compound  space group  case  theory  remark  result  experiment
Ti3ZrSr4O12  No. 47  n-type carriers  HSE06 + SOC  -  thermoelectric power (TEP) at 900 K with doping of 1e+18 per cubic centimetre -740 uV/K; thermoelectric power (TEP) at 900 K with doping of 1e+19 per cubic centimetre -542 uV/K; thermoelectric power (TEP) at 900 K with doping of 1e+20 per cubic centimetre -345 uV/K; thermoelectric power (TEP) at 900 K with doping of 1e+21 per cubic centimetre -159 uV/K  -
pyrite-type AuSb2  -  wavelength: 633, thickness: 10  r2SCAN  -  b* -2; C* value in CIELAB colour space 2; solar-weighted absorptance of a planar surface 36 %; T_vis (daylight, 10 nm thick film) 14 %; spectral width of the hyperbolic region 0.00 eV; reflectance difference between polarizations at 633 nm 0 points  -
CaLaGa2  Amm2  -  r2SCAN  metallic, and in good metals electrons carry most of the heat  ratio of bulk to shear moduli (K/G) 1.65; longitudinal elastic wave velocity (v_l) 4.20 km/s; transverse sound velocity 2.43 km/s; average acoustic velocity 2.70 km/s; T_D 267 K; minimum lattice thermal conductivity κ_min 0.56 W/(m K)  -
rhombohedral BiI3  No. 148  La atom occupying a Bi lattice site, in equilibrium with the phases into which the crystal would decompose  r²SCAN+rVV10 with HSE06 band edges  further charges may be stable  defect formation energy at the valence band maximum (q = 0) 0.35 eV; defect formation energy at the valence band maximum (q = -1) 3.23 eV; defect formation energy at the valence band maximum (q = -2) 6.02 eV  -
Lu2MgFeO6  P-1  -  r²SCAN+U  -  ΔE to next VB (same spin) 0.43 eV  -
AgBrCl  No. 11  -  r²SCAN+D3(BJ)  -  minimum first-shell coordination distance d_min of Cl 2.480 Å; distance from Cl to its farthest first-shell neighbor 2.480 Å  -
CoCr4V5  No. 123  -  r2SCAN  -  resistivity × MFP, worst axis 16.3 ×10⁻¹⁶ Ω m²; transport spin polarisation -21 %  -
ZnIn2Bi  P4/mmm  -  r²SCAN+rVV10  -  450 nm reflectance 87 %; 550 nm reflectance 87 %; 633 nm reflectance 88 %; 650 nm reflectance 87 %  -
Cu3TeS3F  No. 160  -  r2SCAN  -  largest ω_LO among the polar modes 359 1/cm  -
film of Pd on ZnSe (110)  -  -  r2SCAN  -  specific interfacial energy 0.50 J/m^2  -
ScYO3(1 1 1) surface  No. 73  O-terminated, with 2 O beneath, from the bulk band edges  r2SCAN  -  surface ionisation energy 6.25 eV  -
Tl4P2O7  C2/c  -  r2SCAN  -  mean Bader effective charge Q_B of Tl 0.77 e; mean Bader effective charge Q_B of P 3.84 e; mean Bader effective charge Q_B of O -1.54 e  -
beta-GaS  P63/mmc  -  optB88-vdW  -  unit-cell parameter a 3.630 Å; c lattice constant 15.608 Å  a = 3.59, c = 15.44 Å (α, hexagonal)
In5AuCa6  No. 65  -  r2SCAN  -  shear modulus G 20.1 GPa; Young's modulus (Y) 51.7 GPa; Poisson's ratio σ 0.29; mass density 5.10 g/cm3; B 40.1 GPa; Ranganathan–Ostoja-Starzewski anisotropy index 3.1  -
U2VS6  P21/c  -  HSE06  -  calculated energy gap 0.17 eV  -
C12H11N3O4  No. 4  -  r²SCAN+rVV10  -  energy separation ΔE to the next valence band 0.00 eV  -